Simulation summary

[HSE06 + SOC] orthorhombic CaTiO3 (Pnma), electrons: Seebeck coefficient at 300 K (doping 1e+18 per cm³) = -586 μV/K, Seebeck coefficient at 300 K (doping 1e+19 per cm³) = -392 μV/K, Seebeck coefficient at 300 K (doping 1e+20 per cm³) = -222 μV/K, Seebeck coefficient at 300 K (doping 1e+21 per cm³) = -95 μV/K
[r²SCAN] Ca3AgAu3 (Imm2): nearest neighbours (Ag–Au) = 2.69 Å, nearest neighbours (Au–Au) = 2.82 Å, nearest neighbours (Ca–Au) = 3.03 Å
[r2SCAN+rVV10] InSiSe3 (P-31m): density = 5.05 g/cm³, energy above competing phases = -52 meV/atom, cohesive energy = 3.73 eV/atom
[r2SCAN+rVV10 with HSE06 band edges] BaTe3 (barium tritelluride) (P-42_1m), Br replacing Te, 4e Wyckoff site, (x, y, z) = (0.2, 0.7, 0.5): zero phonon line (hole capture at charge 0) = 0.88 eV, relaxation energy (hole capture at charge 0) = 0.42 eV, mean phonon energy (hole capture at charge 0) = 8 meV, lower bound on the Huang Rhys factor (hole capture at charge 0) = 53.8, classical barrier to nonradiative capture (hole capture at charge 0) = 0.13 eV, emission peak if radiative (hole capture at charge 0) = 0.46 eV
[r²SCAN] ν-DyBO3 (P-1), at 600 K: lattice thermal conductivity (a) = 2.0 W/(m K), lattice thermal conductivity (b) = 1.9 W/(m K), lattice thermal conductivity (c) = 2.0 W/(m K)
[r2SCAN+rVV10] ZnWO4 (C2/c), at 300 K: cubic forces at classical thermal displacements percent of harmonic = 14, four phonon percent of heat carrying phonons scattering = 9, tunnelling percent of conductivity = 5
[GGA-PBEsol] Co2AlSi (Fm-3m), collinear AFM, moments changing sign from one (001) plane to the next: net moment = 0.00 μB per atom
[PBEsol+DMFT at 600 K, paramagnetic] Hf5MoN6 (C2/m): mass enhancement by DMFT = 1.03, electronic heat capacity coefficient γ by DMFT, per formula unit = 12.6 mJ/(mol K²), instantaneous local moment by DMFT = 1.58 μB, lasting local moment by DMFT = 0.10 μB, paramagnet's gap by DMFT = 0.0 eV
[r²SCAN] Sr3Cu2O6 (I4/mmm): Curie Weiss temperature = -260 K
[HSE] Ta5W (P4/mmm), (110) surface, 6.9 Å film: work function = 4.90 eV
[r²SCAN] CmFeAsO (P4/nmm): net moment = 0.00 μB per formula unit
[vdW-DF3-opt2] Sn4Se7 (C2): net moment = 0.00 μB per atom
[PET-MAD-S 1.6 (machine-learned potential)] ordered Cd0.5Hg0.5S0.5Te0.5 (P3m1), (11-20)-plane biaxial strain: +0.5%: volume = 30.4 Å³ per atom
[vdW-DF-cx] ZrAgGa (F-43m) (remark: doubtful: the gap is so narrow that the bands may be crossed or inverted): theoretical smallest direct gap = 0.022 eV
[r²SCAN] Y2Ir3Al9 (C2/c): states at Fermi level with spin-orbit coupling = 0.30 per eV per atom, cohesive energy with spin-orbit coupling = 5.20 eV/atom
[r²SCAN] MgV4S8 (P-1): field gradient Vzz (Mg) = -0.78 ×10²¹ V/m², field gradient's asymmetry (Mg) = 0.58, quadrupole coupling size (Mg) = 3.76 MHz, highest NQR line (Mg) = 1.07 MHz
[r²SCAN] YTiCo11 (Imm2): magnetisation = 1.26 T, spin polarisation at Fermi level = -39 % [experimental value: YTiCo11 (I4/mmm): saturation magnetisation 0.93 T (298 K, spontaneous magnetic polarisation Js)]
[r2SCAN+rVV10] Mn2AsTe2 (R-3m): layer thickness between outermost nuclei = 6.28 Å, layer strain when freed = -2.0 %, layer spacing in the crystal = 9.15 Å, shortest contact between layers = 3.78 Å
[r2SCAN+rVV10] CsAcSnS3 (P2_1/m): band centre from the valence band top (filled shells, Sn 5s) = -5.77 eV, electrons per atom (filled shells, Sn 5p) = 1.9, electrons per atom (filled shells, S 3p) = 4.8, band centre from the valence band top (filled shells, S 3p) = -2.07 eV
[r2SCAN + SOC] BiScO3 (bismuth scandium oxide) (Pnma), electrons as charge carriers: highest power factor over relaxation time (300 K) = 21 ×10¹⁰ W/(m K² s), highest power factor over relaxation time (600 K) = 37 ×10¹⁰ W/(m K² s), highest power factor over relaxation time (900 K) = 44 ×10¹⁰ W/(m K² s)
[r2SCAN+U] K3CeCl6 (R-3): magnetisation = 0.033 T
[HSE] ordered Mg0.5Zn0.5ZrPt2 (R3m), R3m ordering, 25% unlike pairs: density of states within about 0.4 eV of the Fermi level = 0.392 states/eV per atom
[r²SCAN] Mg2In3CrS8 (R-3m): electrons per atom (filled shells, In 5s) = 0.9, band centre from the valence band top (filled shells, In 5s) = -5.89 eV, electrons per atom (filled shells, In 5p) = 1.6, electrons per atom (filled shells, Cr 3d) = 4.6, band centre from the valence band top (filled shells, Cr 3d) = -1.75 eV, electrons per atom (filled shells, S 3p) = 4.9
[r²SCAN] ThNiIn (P-62m), (11-21) surface, ending in 2 Ni over 2 Th: work function = 3.33 eV
[r²SCAN] α-PbO2-type titanium(IV) oxide, electron trapped by its own lattice distortion: trapping energy = 0.24 eV, level below conduction band = 0.79 eV, distortion energy = 0.55 eV
[r²SCAN] La2AlSi (Pmc2_1), (0 1 0) face, 12.1 Å thick: surface energy = 1.13 J/m²
[r²SCAN] ordered Na0.75Li0.25AgF2 (C2/m): volume = 12.7 Å³ per atom
[r2SCAN+rVV10 with HSE06 band edges] orthorhombic Fe3C(010)/perovskite YCrO3(110) interface (remark: this method failed a lab check: a barrier's change between two metals on one substrate): electron barrier = 2.35 eV, hole barrier = 2.09 eV
[BEEF-vdW] MgPt3Se8 (R-3m) (remark: without LO-TO splitting): top optical phonon = 243 cm⁻¹
[HSE] Li2SiTeO6 (R3): theoretical widest gap near the Fermi level = 5.740 eV, theoretical gap between filled and empty levels = 5.740 eV
[r2SCAN+rVV10] rhombohedral CuInO2(01-12) on orthorhombic AlGaN2(010) [wurtzite (10-10)]: work of separation = 1.38 J/m², shortest distance across = 1.90 Å, interface dipole = -0.18 eV
[r²SCAN] Ca2(OH)2IBr (Cm): energy above hull = 6 meV/atom, cohesive energy = 4.23 eV/atom, density = 3.32 g/cm³, formation energy with spin-orbit coupling = -2.088 eV/atom